Simulation summary

Formula  Space group  Functional  Valence-band hole effective mass at an angle of 5° to a [m0]  mh* along b [m0]  m* of holes at 5° from the normal to (001) [m0]
RbGa3S5  P2_1/c  r2SCAN+rVV10  1.6  2.4  8.8